First-principles data

| Compound | Symmetry | Theory | Result |
|---|---|---|---|
| Ga2PN | Pmc21 | DFT-HSE06 | unit cell volume (Z = 2) 123.4 Å³ |
| Y8Bi3SbTe4 | No. 166 | r2SCAN+rVV10 | conventional cell volume (hexagonal axes, 48 atoms) 1433 Å³ |
| HfTi2GeO8 | No. 8 | SevenNet-0 (machine-learned potential) | unit cell volume 293.0 Å³; number of formula units Z 2 |
| CaAlSiH | P3m1 | DFT (LDA) | unit cell volume 64.79 Å³; number of formula units Z 1 |
| SrPtP | No. 198 | DFT-r2SCAN | conventional cell volume (12 atoms) 261.5 Å³; volume per atom 21.79 Å³ |
| Ti3WCo2 | No. 123 | HISS | volume of the conventional unit cell 82.80 Å³; number of formula units Z 1 |
| WSe2 | P-6m2 | r2SCAN+rVV10 | volume of the conventional unit cell (9 atoms) 191.7 Å³ |
| wurtzite CdS | P63mc | DFT (LDA) | unit-cell volume 95.40 Å³; number of formula units Z 2; volume per atom 23.85 Å³ |